{"compound": "MgHg₃Se₃Te", "space_group": "Pmm2", "method": "r2SCAN", "conventional cell volume (8 atoms) [Å³]": 195.6}
{"compound": "PtPdSi₂", "space_group": "Pmn2₁", "method": "PBE", "conventional cell volume (Z = 2) [Å³]": 121.7}
{"compound": "WTe2", "space_group": "Pmn21", "method": "r²SCAN+rVV10", "volume of the conventional unit cell [Å³]": 315.6, "number of formula units Z": 4}
{"compound": "ScAl₂B₅N₈", "space_group": "P3m1", "method": "rVV10", "cell volume (Z = 1) [Å³]": 178.2}